First-principles data

Ba2P6O17 (space group P21/c) by HSE06 -> calculated bandgap energy 7.1 eV